compound; symmetry; case; theory; remark; result
bcc Cr (110)/cubic ZrO2 (110) interface; -; -; r²SCAN+rVV10; this method failed a lab check: work of separation; separation work 2.22 J/m2
AlN (000-1) with a TaCr2 overlayer; -; -; r2SCAN; -; interfacial energy per unit area (γ_int) 2.86 J/m2
Pnma Cd2GeAs4(001) on P41212 TeO2(100); -; -; r²SCAN+rVV10; -; "separation work 0.20 J/m2; shortest nearest-neighbour distance across the interface 2.28 angstrom; interface dipole 0.51 eV"
V5Ge3B; P63/mcm; -; r2SCAN; -; net magnetization 0.00 μ_B/atom
hexagonal La2O2S; P-3m1; +3% biaxial strain in the (0001) plane; LDA; without LO-TO splitting; ω_max(Γ) 429 1/cm
chalcopyrite CdGeAs2; I-42d; silver incorporated on the cadmium sublattice (Ag_Cd), 1 in 10; r2SCAN; -; energy of substitution 1.13 eV
Ti8Sr5Ba3O24; P4/mmm; -; r²SCAN shifted to the HSE06 gap; -; "E_onset (direct absorption, α = 1/μm) 3.57 eV; calculated E_onset − Eg 0.28 eV; E_onset (direct absorption, α = 10/μm) 3.95 eV; α at 589 nm (direct transitions only) 0.00 per μm; theoretical maximum power conversion efficiency of a 0.5 μm thick solar cell from direct absorption 0.9 %"
InPS4; I-4; -; r2SCAN; -; "rms vibrational amplitude of indium along a single axis at T = 298 K 0.120 angstrom; rms vibrational amplitude of phosphorus along a single axis at T = 298 K 0.107 angstrom; rms vibrational amplitude of sulfur along a single axis at T = 298 K 0.130 angstrom"
CuNa2F6; P21/c; -; r2SCAN; -; electron effective mass in a direction tilted 7 degrees from the perpendicular to the ab plane 33 m_0
Ba3Hf2O7; I4/mmm; Nb on Hf's site; r²SCAN with HSE06 band edges; further charges may be stable; "ZPL for capture of a valence-band hole (initial charge state 0) 3.87 eV; Franck–Condon relaxation energy on hole trapping by the 0 charge state 0.90 eV; average phonon energy ⟨ħω⟩ for hole trapping at a defect of charge 0 81 meV; lower-bound Huang-Rhys factor for capture of a hole by the defect with charge 0 11.1; Eem (radiative h⁺ capture, initial charge 0) 2.97 eV"
WCaO4; I41/amd; niobium incorporated on the tungsten sublattice (Nb_W), 1 in 6; r2SCAN; -; energy of substitution 1.67 eV
PtCoSc2C; P4/mmm; -; r2SCAN; -; "carbon 2p occupation number per atom 3.6; DOS-weighted average of E − EF over occupied C 2p states -3.71 eV"
ZrMgN2; R-3m; aluminum incorporated on the zirconium sublattice (Al_Zr); HSE06; -; "acceptor ionization energy (0/-1) 0.00 eV; (0/-1) defect level below the bottom of the conduction band 2.04 eV"
AmSe2I2; P-1; -; r²SCAN+rVV10; -; "Am 6d contribution to N(EF) in states per eV per Am atom 0.067; Am 5f contribution to N(EF) in states per eV per Am atom 0.63; Se 4p contribution to N(EF) in states per eV per Se atom 0.22; I 5p contribution to N(EF) in states per eV per I atom 0.18"
LaLuO3/PbHf0.75Sn0.25O3 on BaSnO3(001); -; -; a dielectric-dependent hybrid + SOC; this method failed a lab check: barrier for electrons; conduction band offset of the second layer with respect to the first layer -3.035 eV
YBi2O4Br; P4/mmm; -; r²SCAN + SOC; -; "a-axis Seebeck coefficient αa (undoped, T = 900 K) -607 μV K⁻¹; undoped thermopower at 900 K with ∇T along c -158 μV K⁻¹"